r²SCAN gives quadruple perovskite CaCu₃Mn₄O₁₂ (#204) a net magnetic moment of 9.0 μB/formula unit.
r²SCAN gives C14 VBe2 (P63/mmc) a net magnetic moment of 0.00 μB/formula unit.